compound, symmetry, functional, result
ErCu3O2(SeO3)2Cl, Pmmn, DFT (r2SCAN), rms displacement of O along the a axis at 298 K 0.109 angstrom; √⟨u_b²⟩ of O at 298 K 0.105 angstrom; 298 K rms displacement ⟨u_c²⟩^(1/2) of oxygen atoms 0.095 angstrom
VSbSe3, No. 62, r2SCAN+rVV10, rms displacement of V along the a axis at 298 K 0.099 angstrom; √⟨u_b²⟩ of V at 298 K 0.081 angstrom; 298 K rms displacement ⟨u_c²⟩^(1/2) of vanadium atoms 0.097 angstrom; rms displacement of Sb along the a axis at 298 K 0.131 angstrom; √⟨u_b²⟩ of Sb at 298 K 0.104 angstrom; 298 K rms displacement ⟨u_c²⟩^(1/2) of antimony atoms 0.146 angstrom
MgAl2VO6, No. 1, r2SCAN+U, rms displacement of V along the a axis at 298 K 0.055 angstrom; √⟨u_b²⟩ of V at 298 K 0.054 angstrom; 298 K rms displacement ⟨u_c²⟩^(1/2) of vanadium atoms 0.055 angstrom; rms displacement of O along the a axis at 298 K 0.062 angstrom; √⟨u_b²⟩ of O at 298 K 0.063 angstrom; 298 K rms displacement ⟨u_c²⟩^(1/2) of oxygen atoms 0.065 angstrom
MgHgSn2P4, No. 82, r2SCAN+rVV10, 298 K rms displacement ⟨u_c²⟩^(1/2) of phosphorus atoms 0.103 angstrom; rms thermal displacement of P atoms normal to the c axis at 298 K 0.101 angstrom
Zn2NiSeO6, C2/c, r2SCAN+U, rms displacement of Se along the a axis at 298 K 0.062 angstrom; √⟨u_b²⟩ of Se at 298 K 0.059 angstrom; 298 K rms displacement ⟨u_c²⟩^(1/2) of selenium atoms 0.054 angstrom; rms displacement of O along the a axis at 298 K 0.085 angstrom; √⟨u_b²⟩ of O at 298 K 0.078 angstrom; 298 K rms displacement ⟨u_c²⟩^(1/2) of oxygen atoms 0.073 angstrom
Cu2Ga2Te3Se, No. 5, r2SCAN+rVV10, rms displacement of Te along the a axis at 298 K 0.100 angstrom; √⟨u_b²⟩ of Te at 298 K 0.099 angstrom; 298 K rms displacement ⟨u_c²⟩^(1/2) of tellurium atoms 0.099 angstrom; rms displacement of Se along the a axis at 298 K 0.097 angstrom; √⟨u_b²⟩ of Se at 298 K 0.099 angstrom; 298 K rms displacement ⟨u_c²⟩^(1/2) of selenium atoms 0.100 angstrom
strontium hypophosphite, No. 15, r2SCAN+rVV10, rms displacement of Sr along the a axis at 298 K 0.152 angstrom; √⟨u_b²⟩ of Sr at 298 K 0.098 angstrom; 298 K rms displacement ⟨u_c²⟩^(1/2) of strontium atoms 0.098 angstrom; rms displacement of H along the a axis at 298 K 0.188 angstrom; √⟨u_b²⟩ of H at 298 K 0.195 angstrom; 298 K rms displacement ⟨u_c²⟩^(1/2) of hydrogen atoms 0.197 angstrom
AgAlTe2, I-42d, r2SCAN+rVV10, 298 K rms displacement ⟨u_c²⟩^(1/2) of silver atoms 0.174 angstrom; rms thermal displacement of Ag atoms normal to the c axis at 298 K 0.170 angstrom; 298 K rms displacement ⟨u_c²⟩^(1/2) of aluminum atoms 0.118 angstrom; rms thermal displacement of Al atoms normal to the c axis at 298 K 0.120 angstrom; 298 K rms displacement ⟨u_c²⟩^(1/2) of tellurium atoms 0.130 angstrom; rms thermal displacement of Te atoms normal to the c axis at 298 K 0.121 angstrom
KNiAl2(PO4)3·2H2O, No. 15, r2SCAN+U, rms displacement of Al along the a axis at 298 K 0.072 angstrom; √⟨u_b²⟩ of Al at 298 K 0.067 angstrom; 298 K rms displacement ⟨u_c²⟩^(1/2) of aluminum atoms 0.068 angstrom; rms displacement of H along the a axis at 298 K 0.185 angstrom; √⟨u_b²⟩ of H at 298 K 0.158 angstrom; 298 K rms displacement ⟨u_c²⟩^(1/2) of hydrogen atoms 0.178 angstrom
Cu2CdSnTeSe3, Cm, r2SCAN+rVV10, rms displacement of Cu along the a axis at 298 K 0.142 angstrom; √⟨u_b²⟩ of Cu at 298 K 0.142 angstrom; 298 K rms displacement ⟨u_c²⟩^(1/2) of copper atoms 0.148 angstrom; rms displacement of Cd along the a axis at 298 K 0.134 angstrom; √⟨u_b²⟩ of Cd at 298 K 0.138 angstrom; 298 K rms displacement ⟨u_c²⟩^(1/2) of cadmium atoms 0.137 angstrom
In2CrTeO8, No. 65, DFT (r2SCAN), rms displacement of In along the a axis at 298 K 0.065 angstrom; √⟨u_b²⟩ of In at 298 K 0.071 angstrom; 298 K rms displacement ⟨u_c²⟩^(1/2) of indium atoms 0.052 angstrom; rms displacement of Cr along the a axis at 298 K 0.053 angstrom; √⟨u_b²⟩ of Cr at 298 K 0.067 angstrom; 298 K rms displacement ⟨u_c²⟩^(1/2) of chromium atoms 0.057 angstrom
Ba2Ag2SeSF2, No. 99, DFT (r2SCAN), 298 K rms displacement ⟨u_c²⟩^(1/2) of sulfur atoms 0.113 angstrom; rms thermal displacement of S atoms normal to the c axis at 298 K 0.106 angstrom; 298 K rms displacement ⟨u_c²⟩^(1/2) of fluorine atoms 0.116 angstrom; rms thermal displacement of F atoms normal to the c axis at 298 K 0.109 angstrom
Mg2PSe, No. 160, DFT (r2SCAN), 298 K rms displacement ⟨u_c²⟩^(1/2) of magnesium atoms 0.106 angstrom; rms thermal displacement of Mg atoms normal to the c axis at 298 K 0.107 angstrom; 298 K rms displacement ⟨u_c²⟩^(1/2) of phosphorus atoms 0.093 angstrom; rms thermal displacement of P atoms normal to the c axis at 298 K 0.094 angstrom; 298 K rms displacement ⟨u_c²⟩^(1/2) of selenium atoms 0.091 angstrom; rms thermal displacement of Se atoms normal to the c axis at 298 K 0.097 angstrom
SrPdIrO6, No. 163, DFT (r2SCAN), 298 K rms displacement ⟨u_c²⟩^(1/2) of oxygen atoms 0.106 angstrom; rms thermal displacement of O atoms normal to the c axis at 298 K 0.089 angstrom
zinc silicate phase IV, -, DFT (r2SCAN), rms displacement of O along the a axis at 298 K 0.088 angstrom; √⟨u_b²⟩ of O at 298 K 0.088 angstrom; 298 K rms displacement ⟨u_c²⟩^(1/2) of oxygen atoms 0.089 angstrom
vanadium(III) oxide, No. 45, r2SCAN+U, rms displacement of V along the a axis at 298 K 0.059 angstrom; √⟨u_b²⟩ of V at 298 K 0.058 angstrom; 298 K rms displacement ⟨u_c²⟩^(1/2) of vanadium atoms 0.060 angstrom; rms displacement of O along the a axis at 298 K 0.068 angstrom; √⟨u_b²⟩ of O at 298 K 0.067 angstrom; 298 K rms displacement ⟨u_c²⟩^(1/2) of oxygen atoms 0.068 angstrom
potassium μ-oxo-bis(pentachlororuthenate(IV)), No. 139, r2SCAN+rVV10, 298 K rms displacement ⟨u_c²⟩^(1/2) of potassium atoms 0.153 angstrom; rms thermal displacement of K atoms normal to the c axis at 298 K 0.181 angstrom; 298 K rms displacement ⟨u_c²⟩^(1/2) of ruthenium atoms 0.101 angstrom; rms thermal displacement of Ru atoms normal to the c axis at 298 K 0.112 angstrom; 298 K rms displacement ⟨u_c²⟩^(1/2) of oxygen atoms 0.103 angstrom; rms thermal displacement of O atoms normal to the c axis at 298 K 0.114 angstrom
Rb2KNi2F7, No. 139, r2SCAN+U, 298 K rms displacement ⟨u_c²⟩^(1/2) of rubidium atoms 0.106 angstrom; rms thermal displacement of Rb atoms normal to the c axis at 298 K 0.110 angstrom; 298 K rms displacement ⟨u_c²⟩^(1/2) of potassium atoms 0.113 angstrom; rms thermal displacement of K atoms normal to the c axis at 298 K 0.117 angstrom; 298 K rms displacement ⟨u_c²⟩^(1/2) of nickel atoms 0.079 angstrom; rms thermal displacement of Ni atoms normal to the c axis at 298 K 0.075 angstrom
lithium antimonate, No. 52, DFT (r2SCAN), rms displacement of O along the a axis at 298 K 0.072 angstrom; √⟨u_b²⟩ of O at 298 K 0.083 angstrom; 298 K rms displacement ⟨u_c²⟩^(1/2) of oxygen atoms 0.080 angstrom
Dy4B6O15, No. 15, DFT (r2SCAN), rms displacement of O along the a axis at 298 K 0.073 angstrom; √⟨u_b²⟩ of O at 298 K 0.070 angstrom; 298 K rms displacement ⟨u_c²⟩^(1/2) of oxygen atoms 0.071 angstrom
Ba5P2O2, No. 46, r2SCAN+rVV10, rms displacement of O along the a axis at 298 K 0.169 angstrom; √⟨u_b²⟩ of O at 298 K 0.119 angstrom; 298 K rms displacement ⟨u_c²⟩^(1/2) of oxygen atoms 0.128 angstrom
ScIn2CrO6, No. 146, r2SCAN+U, 298 K rms displacement ⟨u_c²⟩^(1/2) of oxygen atoms 0.076 angstrom; rms thermal displacement of O atoms normal to the c axis at 298 K 0.069 angstrom
KSmS2, R-3m, r2SCAN+rVV10, 298 K rms displacement ⟨u_c²⟩^(1/2) of potassium atoms 0.109 angstrom; rms thermal displacement of K atoms normal to the c axis at 298 K 0.125 angstrom; 298 K rms displacement ⟨u_c²⟩^(1/2) of samarium atoms 0.097 angstrom; rms thermal displacement of Sm atoms normal to the c axis at 298 K 0.081 angstrom; 298 K rms displacement ⟨u_c²⟩^(1/2) of sulfur atoms 0.095 angstrom; rms thermal displacement of S atoms normal to the c axis at 298 K 0.091 angstrom
AcCl3, P63/m, r2SCAN+rVV10, 298 K rms displacement ⟨u_c²⟩^(1/2) of actinium atoms 0.088 angstrom; rms thermal displacement of Ac atoms normal to the c axis at 298 K 0.104 angstrom; 298 K rms displacement ⟨u_c²⟩^(1/2) of chlorine atoms 0.110 angstrom; rms thermal displacement of Cl atoms normal to the c axis at 298 K 0.117 angstrom
Sb4Se3S3, No. 26, r2SCAN+rVV10, rms displacement of S along the a axis at 298 K 0.112 angstrom; √⟨u_b²⟩ of S at 298 K 0.115 angstrom; 298 K rms displacement ⟨u_c²⟩^(1/2) of sulfur atoms 0.127 angstrom
Ta2Ir2InSb, No. 122, DFT (r2SCAN), 298 K rms displacement ⟨u_c²⟩^(1/2) of antimony atoms 0.061 angstrom; rms thermal displacement of Sb atoms normal to the c axis at 298 K 0.060 angstrom
SrAl2Si2, No. 164, DFT (r2SCAN), 298 K rms displacement ⟨u_c²⟩^(1/2) of strontium atoms 0.093 angstrom; rms thermal displacement of Sr atoms normal to the c axis at 298 K 0.091 angstrom; 298 K rms displacement ⟨u_c²⟩^(1/2) of aluminum atoms 0.091 angstrom; rms thermal displacement of Al atoms normal to the c axis at 298 K 0.088 angstrom; 298 K rms displacement ⟨u_c²⟩^(1/2) of silicon atoms 0.085 angstrom; rms thermal displacement of Si atoms normal to the c axis at 298 K 0.083 angstrom
LaPd2Ge2, I4/mmm, DFT (r2SCAN), 298 K rms displacement ⟨u_c²⟩^(1/2) of lanthanum atoms 0.089 angstrom; rms thermal displacement of La atoms normal to the c axis at 298 K 0.082 angstrom; 298 K rms displacement ⟨u_c²⟩^(1/2) of palladium atoms 0.095 angstrom; rms thermal displacement of Pd atoms normal to the c axis at 298 K 0.120 angstrom; 298 K rms displacement ⟨u_c²⟩^(1/2) of germanium atoms 0.092 angstrom; rms thermal displacement of Ge atoms normal to the c axis at 298 K 0.100 angstrom
CsFe2Se3, No. 63, r2SCAN+rVV10, rms displacement of Cs along the a axis at 298 K 0.149 angstrom; √⟨u_b²⟩ of Cs at 298 K 0.162 angstrom; 298 K rms displacement ⟨u_c²⟩^(1/2) of cesium atoms 0.141 angstrom; rms displacement of Fe along the a axis at 298 K 0.117 angstrom; √⟨u_b²⟩ of Fe at 298 K 0.137 angstrom; 298 K rms displacement ⟨u_c²⟩^(1/2) of iron atoms 0.097 angstrom
Mg5VO6, No. 12, r2SCAN+U, rms displacement of O along the a axis at 298 K 0.063 angstrom; √⟨u_b²⟩ of O at 298 K 0.063 angstrom; 298 K rms displacement ⟨u_c²⟩^(1/2) of oxygen atoms 0.063 angstrom
huntite-type yttrium gallium borate, -, DFT (r2SCAN), 298 K rms displacement ⟨u_c²⟩^(1/2) of yttrium atoms 0.076 angstrom; rms thermal displacement of Y atoms normal to the c axis at 298 K 0.079 angstrom; 298 K rms displacement ⟨u_c²⟩^(1/2) of gallium atoms 0.066 angstrom; rms thermal displacement of Ga atoms normal to the c axis at 298 K 0.061 angstrom; 298 K rms displacement ⟨u_c²⟩^(1/2) of boron atoms 0.077 angstrom; rms thermal displacement of B atoms normal to the c axis at 298 K 0.064 angstrom
C4H3AgN2O, No. 14, r2SCAN+rVV10, rms displacement of H along the a axis at 298 K 0.201 angstrom; √⟨u_b²⟩ of H at 298 K 0.186 angstrom; 298 K rms displacement ⟨u_c²⟩^(1/2) of hydrogen atoms 0.178 angstrom